When monoclinic FeTaSe3 (P21/m) is calculated with HSE06, the calculated band gap of the monolayer is 0.26 eV.

We ran r2SCAN shifted to the HSE06 gap on monoclinic Ca7Mg2N6 (C2/m) and found that its calculated E_onset − Eg is 0.19 eV, its direct absorption onset at α = 10 μm⁻¹ is 3.09 eV, its direct optical absorption coefficient α at λ = 589 nm is 0.00 per μm and its limiting efficiency of a 0.5-micrometre-thick solar cell based on the direct absorption spectrum is 15.4 %.

We ran PBEsol on tetragonal ZrAuLi (I4mm) (lattice fixed to that of ZrAuCu) (remark: doubtful: the average over energy may be far from the value at the Fermi level itself, and can even change the other way) and found that its density of electronic states g(E) within roughly 0.2 eV on either side of the Fermi level is 0.541 states/eV per atom.

We ran PBEsol on tetragonal Mn5SeTe4 (I-4m2) (ferromagnetic) and found that its magnetic moment is 2.43 μB/atom.

We ran r2SCAN+rVV10 on Pt(001)/SnO2(100) (rutile structure) and found that its interface distance d_int is 1.45 Å.

When Sc6Cu5Au (Cmmm) is calculated with r2SCAN, the worst-axis ρ0λ is 13.5 ×10⁻¹⁶ Ω m².

We ran HSE06 on cubic LiBa4AlMo2O12 (Fd-3m) and found that its calculated band gap is 3.34 eV.

When tetragonal PuOs2Ge2 (I4/mmm) is calculated with r2SCAN, the formation energy is -0.37 eV per atom.

We ran r2SCAN on Bi3W2SbO12 (P1) (remark: signs depend on the cell's orientation) and found that its r23 is 4.60 pm/V, its r31 is -2.74 pm/V, its r52 is -1.78 pm/V, its r21 is -1.73 pm/V, its r13 is 1.55 pm/V and its r51 is -1.49 pm/V.

When wurtzite lithium chloride is calculated with the RPA on a second structure type (on r2SCAN's orbitals), the RPA relative energy of the rock-salt structure is -5 meV atom⁻¹.

When CuIrF6 (P-1) (at 600 K) is calculated with r2SCAN, the median MFP of heat-carrying phonons is 8.6 nm, the median vg (heat carriers) is 2.5 km/s and the median τph (heat carriers) is 3.3 ps.

We ran HSE06 + SOC on conduction-band electrons in monoclinic Bi2OF4 (C2/c) and found that its Seebeck coefficient at 900 K and a carrier concentration of 1e+18 cm⁻³ is -740 μV/K, its Seebeck coefficient at 900 K and a carrier concentration of 1e+19 cm⁻³ is -542 μV/K, its Seebeck coefficient at 900 K and a carrier concentration of 1e+20 cm⁻³ is -344 μV/K and its Seebeck coefficient at 900 K and a carrier concentration of 1e+21 cm⁻³ is -152 μV/K.